Calculated properties

Q: What does rigid-ion Morse (force field) give for alpha-quartz germania (No. 152)?
A: The volume of the unit cell is 149.6 Å³ and the number of formula units Z is 3.

Q: What does DFT-PBEsol give for AlNb8 (No. 139)?
A: The unit cell volume is 312.0 Å³ and the number of formula units Z is 2.

Q: What does DFT-r2SCAN give for PdNiSr2Se4 (No. 12)?
A: The unit cell volume is 406.0 Å³, the number of formula units Z is 2 and the volume per atom is 25.38 Å³.

Q: What does MACE-MPA-0 (machine-learned potential) give for Cd8NaCsAs6 (No. 47)?
A: The unit-cell volume (16 atoms) is 444.8 Å³ and the volume per atom is 27.80 Å³.

Task: estimate the DFT-r2SCAN result for Al4W3Nb (No. 6).
Answer: unit cell volume (Z = 1) 125.0 Å³

Task: estimate the rVV10 result for Zr3S2Se4 (No. 164).
Answer: unit cell volume (9 atoms) 225.1 Å³ and volume per atom 25.01 Å³

Task: estimate the DFT-r2SCAN result for Ag2Ga (P-62m).
Answer: unit cell volume (Z = 3) 150.5 Å³

Q: What does r2SCAN+rVV10 give for Sc2HgLi2Te5 (No. 160)?
A: The unit cell volume (hexagonal axes) is 819.6 Å³, the number of atoms in the cell is 30 and the volume per atom is 27.32 Å³.

Q: What does DFT-HSE06 give for Mg2Cd2SSe3 (No. 38)?
A: The unit-cell volume is 427.2 Å³ and the number of formula units Z is 2.

Task: estimate the DFT-r2SCAN result for BeNi2Ge2 (No. 164).
Answer: unit-cell volume (Z = 1) 62.10 Å³

Q: What does DFT-r2SCAN give for Sc4MgZn3 (P4/mmm)?
A: The cell volume (8 atoms) is 157.7 Å³.

Task: estimate the MACE-MPA-0+D3(BJ) (machine-learned potential) result for SnIn2ZnN4 (No. 82).
Answer: cell volume V 234.2 Å³ and number of atoms in the cell 16

Q: What does DFT-r2SCAN give for Hf2SrCa2O7 (No. 139)?
A: The volume of the conventional unit cell is 337.6 Å³ and the number of atoms in the cell is 24.

Task: estimate the SevenNet-l3i5 (machine-learned potential) result for ZnZrSc2 (No. 123).
Answer: unit cell volume (Z = 1) 87.04 Å³

Q: What does DFT-r2SCAN give for Rb4BeO3 (P-1)?
A: The volume of the conventional unit cell (Z = 2) is 324.2 Å³.

Task: estimate the r2SCAN+U result for MnCuF4 (No. 14).
Answer: unit cell volume (12 atoms) 135.1 Å³

Q: What does HSE06+D3 give for NiLuC2 (No. 38)?
A: The unit cell volume (8 atoms) is 88.64 Å³.

Task: estimate the DFT-PBEsol result for Co2Sc2Mg3 (No. 10).
Answer: volume of the conventional unit cell (Z = 1) 131.1 Å³

Task: estimate the DFT-r2SCAN result for Ni9HfMg2 (No. 166).
Answer: conventional cell volume (hexagonal axes) 451.4 Å³ and number of formula units Z 3

Task: estimate the MACE-MPA-0 (machine-learned potential) result for In2Al2PSb3 (R3m).
Answer: volume of the unit cell (hexagonal axes, 24 atoms) 728.2 Å³ and volume per atom 30.34 Å³

Q: What does DFT-PBEsol give for NiCu3Pt3Co (No. 5) (remark: doubtful: it relaxed to a cell whose proportions differ from the given one's by over 8%)?
A: The volume of the unit cell is 202.0 Å³ and the number of atoms in the cell is 16.

Q: What does vdW-DF2 give for Ga3In2P5 (No. 8)?
A: The unit cell volume is 492.9 Å³, the number of formula units Z is 2 and the volume per atom is 24.65 Å³.

Task: estimate the PET-OMAD-S (machine-learned potential) result for MoTiN2 (No. 187).
Answer: unit-cell volume (Z = 1) 38.40 Å³

Task: estimate the DFT-r2SCAN result for AlRu2Ge (No. 225).
Answer: unit cell volume (16 atoms) 212.3 Å³